{"formula": "Cs3CuCd2Cl9", "sg": "P-3m1, #164", "xc": "HSE", "largest unsigned sphere-projected magnetic moment among copper sites [Bohr magnetons]": 0.72}
{"formula": "TiPdNiAl", "sg": "F-43m, #216", "xc": "MACE-MPA-0 (machine-learned potential)", "formation enthalpy [eV atom⁻¹]": -0.65}
{"formula": "Sr2Bi2Se5", "sg": "P-3m1, #164", "xc": "r2SCAN+rVV10", "bulk elastic modulus [GPa]": 38}
{"formula": "Rb2AgNbS4", "sg": "Fddd, #70", "case": "electrons as charge carriers", "xc": "HSE06 + spin-orbit coupling", "largest ratio of power factor to scattering time at room temperature [×10¹⁰ W/(m K² s)]": 14, "largest ratio of power factor to scattering time at 600 K [×10¹⁰ W/(m K² s)]": 17, "largest ratio of power factor to scattering time at 900 K [×10¹⁰ W/(m K² s)]": 17}
{"formula": "CaYAgSe3", "sg": "P21/m, #11", "xc": "r²SCAN", "VB1–VB2 splitting [eV]": 0.28}
{"formula": "Co3Ga2B2", "sg": "Cmmm", "case": "on the lattice of Co3Al2B2", "xc": "HSEsol", "theoretical Eg [eV]": 0.00}
{"formula": "GeAsSe", "sg": "Pnna, #52", "case": "(001) in-plane biaxial strain of +0.75%", "xc": "rev-vdW-DF2", "remark": "doubtful", "reciprocal of the direction-averaged inverse hole effective mass [mₑ]": 0.973}
{"formula": "MgCd4Te5", "sg": "I-4m2", "case": "F on Te's site, site 4f at 0 0.5 0.05, in the growth that favours it most", "xc": "r2SCAN+rVV10 with HSE06 band edges", "defect formation energy at mid-gap [eV]": 1.56}